Computed values

HSE06 gives a C-on-Ta substitution in amorphous O₀.₇₁₄₃Ta₀.₂₈₅₇ (remark: this method failed its lab check; a learned potential made the glass) a standard deviation over sites of the transition level above valence band (-1/-3) of 0.40 eV.